Q: What does DFT-r2SCAN give for HfP₂Ti₂Zr in I4mm, #107?
A: The conventional cell volume is 195.0 Å³, the number of formula units Z is 2 and the volume per atom is 16.25 Å³.

Q: What does DFT-r2SCAN give for Al₂SSi in I-42d, #122?
A: The conventional cell volume (Z = 4) is 345.1 Å³ and the volume per atom is 21.57 Å³.

Task: estimate the r²SCAN+rVV10 result for Sc10Sn3Sb3 in P-62m.
Answer: conventional cell volume 365.8 Å³ and number of atoms in the cell 16

Task: estimate the DFT-PBEsol result for thallium gallium telluride in I4/mcm, #140.
Answer: conventional cell volume 471.5 Å³ and number of formula units Z 4

Q: What does DFT-PBEsol give for Ag₂Ta₃ in I4/mmm, #139?
A: The conventional cell volume is 171.7 Å³ and the number of formula units Z is 2.

Task: estimate the DFT-PBEsol result for W4GeSi7 in Imm2.
Answer: conventional cell volume 325.7 Å³, number of formula units Z 2 and volume per atom 13.57 Å³

Q: What does DFT-r2SCAN give for Ba₃Cu₂P₄Zn₂ in P-3m1, #164?
A: The conventional cell volume (11 atoms) is 250.6 Å³.

Task: estimate the r²SCAN+rVV10 result for HgMgO₂ in R-3m, #166.
Answer: conventional cell volume (hexagonal axes) 157.7 Å³ and number of formula units Z 3

Task: estimate the DFT-PBE result for CoGe₂Mn in Pmn2₁, #31.
Answer: conventional cell volume (Z = 2) 112.8 Å³

Q: What does r²SCAN+rVV10 give for Ni₃Ti in Pmmn, #59?
A: The conventional cell volume is 90.83 Å³ and the number of atoms in the cell is 8.

Task: estimate the SCAN+rVV10 result for GaInTi₆ in P-6m2, #187.
Answer: conventional cell volume 135.2 Å³ and number of formula units Z 1

Q: What does DFT-HSE06 give for zinc-blende CdSe in F-43m?
A: The conventional cell volume is 231.9 Å³ and the number of atoms in the cell is 8.

Q: What does TPSS give for HfTaC2 in P4/mmm?
A: The conventional cell volume is 47.03 Å³ and the number of formula units Z is 1.

Task: estimate the DFT-PBE result for FeHfTaO6 in P42nm.
Answer: conventional cell volume 214.4 Å³ and number of atoms in the cell 18

Task: estimate the DFT-HSE06 result for neodymium tantalate in P2₁/c, #14.
Answer: conventional cell volume (24 atoms) 317.3 Å³

Task: estimate the DFT-r2SCAN result for lanthanum vanadite in Pnma, #62.
Answer: conventional cell volume 241.0 Å³, number of formula units Z 4 and volume per atom 12.05 Å³